Ba2AcUO6 (P21/c) / r²SCAN+U / nearest neighbours (U–O) 2.16 Å / nearest neighbours (Ac–O) 2.48 Å / nearest neighbours (Ba–O) 2.67 Å
La2RhIr3Ge4 (P-4m2) / DFT-r2SCAN / nearest neighbours (Ir–Ge) 2.47 Å / nearest neighbours (Rh–Ge) 2.51 Å / nearest neighbours (La–Ir) 3.26 Å
KTlSiSeS$_2$ (C2/m) / r²SCAN+rVV10 / nearest neighbours (Si–S) 2.09 Å / nearest neighbours (Si–Se) 2.23 Å / nearest neighbours (Tl–S) 2.99 Å / nearest neighbours (K–S) 3.23 Å
BiSn$_2$Cl$_7$ (C2/c) / r²SCAN+rVV10 / nearest neighbours (Sn–Cl) 2.51 Å / nearest neighbours (Bi–Cl) 2.59 Å
C$_{12}$H$_9$ClN$_4$O$_6$ (P2$_1$) / r²SCAN+rVV10 / nearest neighbours (C–C) 1.37 Å / nearest neighbours (C–Cl) 1.72 Å
Rb$_2$Tl$_2$Te$_2$Se (C2/m) / r²SCAN+rVV10 / nearest neighbours (Tl–Se) 2.74 Å / nearest neighbours (Tl–Te) 3.05 Å / nearest neighbours (Rb–Se) 3.40 Å
Pd$_3$B (Imm2) / DFT-r2SCAN / nearest neighbours (Pd–B) 2.13 Å
RbNpCl6 (P-31c) / r²SCAN+rVV10 / nearest neighbours (Np–Cl) 2.52 Å / nearest neighbours (Rb–Cl) 3.31 Å